Calculated properties

With r2SCAN+rVV10, we obtain for Sc2BeB2C (space group No. 25) a magnetic moment per formula unit of 0.00 μB.

Calculations on CsHgTl3 (space group No. 107) with DFT (r2SCAN) yield a total magnetization per formula unit of 0.00 μB.

With DFT (r2SCAN), we obtain for Ni2GaAl (space group No. 187) a net magnetic moment of 0.00 μB per formula unit.

Calculations on Mn2FePtNi4Pd4 (space group No. 1) with WC (remark: another spin order may be lower) yield a magnetic moment per formula unit of 14.73 μB.

Calculations on Na2NiTeO6 (space group P-31c) with r2SCAN+U yield a total spin moment of 0.00 μB per formula unit.

Calculations on La11Fe4Ga9 (space group Cmmm) with DFT (r2SCAN) yield a total magnetic moment of 0.00 μB per formula unit.

With DFT-PBEsol, we obtain for TiAg2 (space group No. 63) (remark: not the ground state) a net moment per formula unit of 0.55 μB.

Calculations on LiMn3O6 (space group No. 58) with r2SCAN+U yield a total magnetic moment per formula unit of 10.0 μB.